crystal & space group & method & p-type doping limit relative to the valence band maximum [eV] & n-type Fermi-level limit below E$_{C}$ [eV] \\
\hline
InGaSbAs & P3m1 & the study of doping limits (r²SCAN+rVV10, against HSE06's band edges) & -0.87 & -0.69 \\